Within DFT (PBE), HfV2Au4Si4 (space group Immm, No. 71) is found to have a volume of the conventional unit cell of 366.7 Å³ and a number of formula units Z of 2.
Within r2SCAN meta-GGA, C15 MgZn2 is found to have a volume of the conventional unit cell (24 atoms) of 386.2 Å³ and a volume per atom of 16.09 Å³.
LiC6 (space group P6/mmm, No. 191) was studied in SevenNet-l3i5 (machine-learned potential), where its volume of the conventional unit cell equals 60.14 Å³, its number of atoms in the cell equals 7 and its volume per atom equals 8.591 Å³.
Sr2AgSb (space group R-3m) was studied in PBEsol+D3(BJ), where its volume of the conventional unit cell (hexagonal axes, Z = 3) equals 338.4 Å³ and its volume per atom equals 28.20 Å³.